[r²SCAN+U] Li4Cr3VO8 (space group P2/m): ΔE to next VB (same spin) = 0.04 eV
[r²SCAN with HSE06 band edges] α-BaHf(PO₄)₂, Oᵢ center, in the growth that favours it most (remark: further charges may be stable): formation energy with the Fermi level at midgap = 2.92 eV
[r²SCAN] La₄Ga₂Sn₅ (space group P2/m, monoclinic): D(EF) with spin-orbit interaction = 0.30 per eV per atom
[r²SCAN] BaMg₂ZnSi (space group I4mm, tetragonal): bandwidth of hyperbolic dispersion = 0.00 eV, interband ε2 averaged over 800–2500 nm = 14
[HISS] Ca2Pd3Si (space group R-3m), +2% biaxial strain in the (11-20) plane: average DOS within approximately ±0.2 eV of the Fermi level = 0.167 states/eV per atom, E(ε) − E(0) = 8.288 meV/atom, average of the two in-plane principal stresses (tension taken as positive) = 3.551 GPa
[r²SCAN+U shifted to the HSE06 gap] PbFe2V2O8F2 (space group C2/m): 589 nm refractive index for polarization 26° off the c-axis = 2.09, refractive index nb at 589 nm = 2.17, RI at 589 nm (vibration direction 49° from a) = 2.32
[r²SCAN] Ga₄B₆O₁₅ (space group R3, rhombohedral) (remark: signs depend on the cell's orientation): linear EO (Pockels) coefficient r33 = -0.87 pm/V, linear EO (Pockels) coefficient r13 = 0.77 pm/V, linear EO (Pockels) coefficient r51 = 0.75 pm/V, linear EO (Pockels) coefficient r22 = -0.31 pm/V, linear EO (Pockels) coefficient r11 = 0.18 pm/V, linear EO (Pockels) coefficient r41 = 0.01 pm/V
[r²SCAN] Al₃BC (space group P6₃/mmc, hexagonal): volume per atom = 12.1 Å3/atom